Computed values

ordered GaSb0.25As0.75 [P-43m, no. 215] / GGA-PBEsol / density: 5.382 g/cm³ / mean distance to the nearest neighbour: 2.489 Å / lattice constant a: 5.779 Å / mean distance from Sb to its 4 nearest neighbours: 2.586 Å / mean distance from As to its 4 nearest neighbours: 2.475 Å
ThCr2Si2-type YIr2Si2 / r2SCAN meta-GGA / density: 10.73 g/cm³ / energy above competing phases: -95 meV/atom / cohesive energy: 6.72 eV/atom / states at Fermi level: 0.35 per eV per atom
double perovskite Ba2DyNbO6 / r2SCANh / density: 6.91 g/cm³ / energy above competing phases: -68 meV/atom; vs experimental value: density 6.89 g/cm³
NaLiTe [P-62m, no. 189] / GGA-PBE / density: 3.51 g/cm³ / energy above competing phases: 26 meV/atom / cohesive energy: 2.68 eV/atom
K4(SO4)Te [P3m1, no. 156] / r2SCAN+rVV10 / density: 2.92 g/cm³ / energy above competing phases: 33 meV/atom / cohesive energy: 3.86 eV/atom
UCr2B6 [Immm, no. 71] / r2SCAN meta-GGA / density: 8.35 g/cm³ / energy above competing phases: -57 meV/atom / cohesive energy: 6.07 eV/atom / states at Fermi level: 0.37 per eV per atom
BiGaSe3 [Cm, no. 8] / r2SCAN+rVV10 / density: 6.07 g/cm³ / energy above competing phases: 27 meV/atom / cohesive energy: 3.28 eV/atom
Li5In [P6/mmm, no. 191] / r2SCAN meta-GGA / density: 2.20 g/cm³ / energy above competing phases: 13 meV/atom / cohesive energy: 1.92 eV/atom / states at Fermi level: 0.37 per eV per atom
Fe2O3 [Cm, no. 8] / r2SCAN+U / density: 4.76 g/cm³; vs experimental value: Fe2O3 (hematite, R-3c): density 5.26 g/cm³ (specific gravity)
LaRhIn5 [P4/mmm, no. 123] / r2SCAN meta-GGA / density: 8.01 g/cm³ / energy above competing phases: -28 meV/atom / cohesive energy: 3.63 eV/atom / states at Fermi level: 0.33 per eV per atom
Pb2SnF6 [Pcc2] / r2SCAN+rVV10 / density: 7.24 g/cm³ / energy above competing phases: -1 meV/atom / cohesive energy: 4.22 eV/atom
LiCuVF7 [C2, no. 5] / r2SCAN+U / density: 3.83 g/cm³ / energy above competing phases: 41 meV/atom